DFT results

CaLa2N [P-3m1] by r2SCAN+rVV10 → net spin moment 0.23 μB/atom
monoclinic Pd₈VTi₂ [C2/m] by r²SCAN → mean Bader atomic volume of titanium 9.4 Å3, mean Bader atomic volume of vanadium 10.6 Å3, mean Bader atomic volume of palladium 16.9 Å3
orthorhombic SnIn₂Pd₈ [Immm] by r²SCAN → imaginary part of the interband dielectric function at 3 eV 8.7, imaginary part of the interband dielectric function at 5 eV 5.3
monoclinic RbLiMoO₄ (lithium rubidium molybdate) [Cc], Li vacancy (V(Li)), in the growth regime where the defect forms most readily by r2SCAN with HSE06 band edges → midgap formation energy 0.87 eV
hexagonal AuLiC₂ [P6̄m2], Ag atom occupying an Au lattice site (Ag(Au)), sublattice concentration 1/12 by PET-OMat-S (machine-learned potential) → energy of substitution 0.64 eV
Ra2CdMoO6 [Fm-3m] by r²SCAN → cell volume per atom 15.1 Å³/atom
amorphous HfO2, H on O's site by HSE (remark: this method failed its lab check; a learned potential made the glass) → standard deviation over sites of the +1/0 transition level above the valence band edge 0.16 eV, standard deviation over sites of the 0/-1 transition level above the valence band edge 0.28 eV
Sr2MnNbO6 [C2/m] by r2SCAN+U → logarithmic derivative of the magnetic moment with respect to volume 0.22, bulk modulus 154 GPa
L21 AlTiZr₂ by r²SCAN → dominant Raman mode frequency 172 cm^-1
ZrPd6Pt [P4/mmm] by r²SCAN → plasma energy 4.05 eV, rms band velocity at the Fermi level 3.54 ×10⁵ m/s, electrical resistivity times electron MFP 13.2 ×10⁻¹⁶ Ω m², ħω_p,min 3.65 eV, maximum plasma frequency 4.24 eV, ρ_0λ along the best axis 12.8 ×10⁻¹⁶ Ω m²
orthorhombic SnTiO₄ [Cmmm] by r2SCAN+rVV10, without spin-orbit coupling, over all directions → electron effective mass m* 0.80 m_0
monoclinic ZrHfS [C2/m] by r²SCAN → imaginary part of the interband dielectric function at 3 eV 15, imaginary part of the interband dielectric function at 5 eV 8.2
C10H12P2O4 [P-1] by HSE06+D3 → calculated energy band gap 4.88 eV
orthorhombic Ti₃WO₈ [Immm], +1.2% biaxial strain parallel to (001) by MACE-MPA-0 (machine-learned potential) → energy difference ΔE with respect to the unstrained lattice 4.281 meV/atom, mean biaxial stress (tension positive) 4.986 GPa
orthorhombic HgSr₂Sb₂ [Cmc2₁] by r2SCAN+rVV10 → electron occupation of the 5d subshell per mercury atom 9.9, band center ε_5d − E_VBM of occupied Hg states -7.42 eV, electron occupation of the 5s subshell per antimony atom 1.8, band center ε_5s − E_VBM of occupied Sb states -8.95 eV, electron occupation of the 5p subshell per antimony atom 4.7, band center ε_5p − E_VBM of occupied Sb states -1.77 eV
PbSnO₃/BaZrₓSn₁₋ₓO₃ (x = 0.5) heterojunction on a (001) BaSnO₃ substrate by a dielectric-dependent hybrid+SOC (remark: this method failed a lab check: barrier for electrons) → conduction-band edge of BaZr₀.₅Sn₀.₅O₃ above that of PbSnO₃ 2.806 eV